Calculated properties

Task: estimate the HSE06 result for Ca₂PtNiGe₂ (P-4m2).
Answer: wavenumber of the lowest-lying optical phonon at the Brillouin zone centre (negative if imaginary) 37.78 1/cm

Q: What does r2SCAN+rVV10 give for W2RuNi (I4/mmm)?
A: The formation energy is 0.0 eV per atom.